- PdRh₃ in Pm3̄m: DFT (LDA) (remark: doubtful: it includes the strain energy of another functional's geometry) mixing energy relative to Pd and Rh in the Fm3̄m structure 88.63 meV atom⁻¹